[PBE+D3(BJ)] CoZnAsCl (Cm) (remark: not the ground state): cell volume = 169.4 Å³, number of atoms in the cell = 8
[PET-OMAD-S (machine-learned potential)] C15 ZrCr2: conventional cell volume (24 atoms) = 350.2 Å³, volume per atom = 14.59 Å³